Calculated properties

With MACE-MPA-0 (machine-learned potential), we obtain for Cu2NiGeS4 (No. 42) a volume of the conventional unit cell of 576.8 Å³ and a number of atoms in the cell of 32.
With SevenNet-0 (machine-learned potential), we obtain for Sc2GaAlO6 (No. 146) a volume of the conventional unit cell (hexagonal axes) of 316.2 Å³ and a number of formula units Z of 3.
Calculations on Ba2GaNbO6 (No. 225) with r2SCAN yield a volume of the conventional unit cell of 524.4 Å³ and a number of formula units Z of 4.
With r2SCAN, we obtain for Cd3Mg2STe4 (Imm2) a volume of the conventional unit cell of 649.7 Å³ and a number of atoms in the cell of 20.
With r2SCAN, we obtain for MgV2Ru3 (P-3m1) a volume of the conventional unit cell of 81.54 Å³ and a number of atoms in the cell of 6.
With r2SCAN, we obtain for RuB2 (Pmmn) a volume of the conventional unit cell (6 atoms) of 53.77 Å³.
With r2SCAN+rVV10, we obtain for TlNdP2S7 (No. 14) a volume of the conventional unit cell of 1066 Å³ and a number of formula units Z of 4.
Calculations on CuBiSeTe (No. 160) with PBE+D3(BJ) yield a volume of the conventional unit cell (hexagonal axes, 12 atoms) of 368.7 Å³ and a volume per atom of 30.73 Å³.
Calculations on TaMoTe4 (No. 187) with rev-vdW-DF2 yield a volume of the conventional unit cell (6 atoms) of 156.4 Å³.
With PBEsol, we obtain for WPtAg (No. 129) a volume of the conventional unit cell (6 atoms) of 94.08 Å³.
With HSE06, we obtain for KAgZn3O4 (No. 8) a volume of the conventional unit cell (18 atoms) of 247.1 Å³ and a volume per atom of 13.73 Å³.
Calculations on Mn2FePt5 (P4/mmm) with r2SCAN yield a volume of the conventional unit cell (Z = 1) of 117.2 Å³ and a volume per atom of 14.65 Å³.